Simulation summary

Crystal & Space group & Case & Functional & Remark & Result \\
\hline
Ba$_4$PtTe & R$\bar{3}$m & - & linear response in r2SCAN & - & r2SCAN electron-phonon coupling strength 0.16 \\
CaRb$_2$S$_4$Sn$_2$ & C2/m & - & HSE & - & theoretical VBM–CBM gap 1.4 eV \\
Al7BN8 & Cm & - & r²SCAN & - & u$_{rms}$(Al) along a at 298 K 0.057 Å; r.m.s. amplitude of vibration of aluminum parallel to the b axis at 298 K 0.054 Å; r.m.s. amplitude of thermal vibration of Al along the c-axis at T = 298 K 0.055 Å; u$_{rms}$(B) along a at 298 K 0.061 Å; r.m.s. amplitude of vibration of boron parallel to the b axis at 298 K 0.069 Å; r.m.s. amplitude of thermal vibration of B along the c-axis at T = 298 K 0.064 Å \\
Ag$_3$Ba$_2$InSb$_4$ & P$\bar{4}$m2 & - & r2SCAN+rVV10 & - & Ba 5p PDOS per atom integrated over occupied states 6.0; Ba 5p-band center vs. E$_F$ (occupied states) -14.31 eV; Ag 4d PDOS per atom integrated over occupied states 9.8; Ag 4d-band center vs. E$_F$ (occupied states) -5.17 eV; In 5s PDOS per atom integrated over occupied states 1.4; In 5s-band center vs. E$_F$ (occupied states) -5.80 eV \\
Rb2MnSnO4 & I-4 & - & r2SCAN+U & - & E_above_hull 30 meV atom⁻¹; calculated density 4.56 g/cc; SOC-corrected formation energy -1.833 eV atom⁻¹ \\
C2/c Nb2O5(100) on Fm-3m Rb2S(111) & - & - & r2SCAN+rVV10 with HSE06 band edges & - & valence band offset ΔE$_v$ (positive if lower in Rb$_2$S) -3.43 eV; conduction band offset ΔE$_c$ (positive if lower in Rb$_2$S) -2.28 eV \\
ScPtGaGe & Amm2 & - & r²SCAN & - & electric field gradient V$_{zz}$ at Ga 4.79 ×10²¹ V/m²; asymmetry parameter η of the Ga EFG tensor 0.26; Ga NQCC (absolute value) 19.8 MHz; max. NQR freq. (Ga) 10.0 MHz; electric field gradient V$_{zz}$ at Ge -3.81 ×10²¹ V/m²; asymmetry parameter η of the Ge EFG tensor 0.64 \\
AlLaTe$_3$ & C2/m & - & r2SCAN+rVV10 & - & mean atoms-in-molecules (AIM) charge on La 1.75 e; mean atoms-in-molecules (AIM) charge on Al 1.99 e; mean atoms-in-molecules (AIM) charge on Te -1.25 e \\
indium bismuthide (InBi) & P4/nmm & - & r2SCAN-L & - & density of states within about 0.2 eV of the Fermi energy 0.306 states/eV per atom; average Fermi velocity 6.248 10⁵ m/s \\
Ho2RhGe2 & C2/m & (20-1) surface & r²SCAN & - & WF 3.0 eV \\
CdSb2 & Pna21 & - & r2SCAN+rVV10 shifted to the HSE06 gap & - & theoretical onset energy in excess of the band gap E$_g$ 0.11 eV; photon energy at which the direct absorption coefficient reaches 10 μm⁻¹ 1.81 eV; α at 589 nm (direct transitions only) 28 per μm; ideal solar conversion efficiency of a 0.5 micron thick PV cell without phonon-assisted absorption 29.6 % \\
Cu$_2$La$_4$Te$_3$ & C2/m & - & GGA-PBEsol & - & calculated density 6.90 g/cc; E$_{hull}$ (compound itself excluded from the hull) 23 meV atom⁻¹; total DOS at the Fermi energy 0.65 per eV per atom \\
ordered Hg$_{0.5}$Zn$_{0.5}$S & Pmn2$_1$ & - & r²SCAN & - & dimensionless Fröhlich coupling strength for electrons 0.547; electron polaron stabilization energy 15 meV; polaron mass for electrons 0.13 m_e; hole polaron coupling constant (Froehlich alpha) 1.27; hole polaron binding energy 36 meV \\
wurtzite gallium(III) phosphide & - & Sn$_\text{Ga}$ & HSE & further charges may be stable & (+1/−1) transition level above the valence band 2.04 eV; (+1/−1) transition level below the conduction band 0.13 eV \\
Na$_2$SO$_4$·8H$_2$O & P$\bar{1}$ & - & r2SCAN+rVV10 & - & electron effective mass along an axis tilted 13 degrees from [10$\bar{1}$] 0.51 m_e; electron effective mass along an axis tilted 23 degrees from [01$\bar{1}$] 0.53 m_e; electron effective mass along an axis tilted 17 degrees from [111] 0.54 m_e \\
BaTeS3 & Pnma & at 300 K & r2SCAN+rVV10 & - & phonon frequency below which 50% of the heat is carried 33 1/cm; phonon frequency below which 90% of the heat is carried 202 1/cm \\
MgZn2P2 & P-3m1 & (11-20) surface, 9.8 Å film & HISS & - & theoretical VBM–CBM gap 1.5 eV \\
CaPtAs & I41md & - & r²SCAN & - & K$_0$ 95 GPa \\
CuGa$_8$Zn$_2$ & P4/mmm & - & r²SCAN & - & plasma energy 9.14 eV; square root of the mean-square Fermi velocity 12.7 ×10⁵ m/s; ρ$_{0λ}$ product 7.81 ×10⁻¹⁶ Ω m²; minimum unscreened plasma frequency 8.32 eV; ω$_p$,max 9.53 eV; resistivity scaling figure of merit ρλ for the best axis 7.26 ×10⁻¹⁶ Ω m² \\
MoN$_2$Zn & P6$_3$mc & evaluated at temperature T = 600 K & r²SCAN & - & median phonon mean free path for heat conduction 11 nm; median group speed of heat-conducting phonon modes 4.0 km s⁻¹; median heat-carrier lifetime 2.2 ps \\
C$_{13}$H$_{14}$N$_2$O$_4$ & P2$_1$ & - & r2SCAN+rVV10 & - & enthalpy of formation -0.3 eV atom⁻¹ \\
MgOScY$_2$ & P4/mmm & - & r²SCAN & - & imaginary part of the interband dielectric function at 0.5 eV 19; imaginary part of the interband dielectric function at 0.75 eV 19; imaginary part of the interband dielectric function at 1 eV 22; imaginary part of the interband dielectric function at 1.25 eV 23; imaginary part of the interband dielectric function at 1.5 eV 17; imaginary part of the interband dielectric function at 2 eV 18 \\
Mn$_2$S$_6$Ta & C2/m & isolated sheet, 2 ML & LDA & doubtful: the k-mesh, or the interpolation on it, may be too coarse & magnetic moment per atom 0.6 μB/atom \\
CoK$_2$Pt$_2$S$_4$ & C2/m & - & HSE & - & theoretical VBM–CBM gap 1.9 eV \\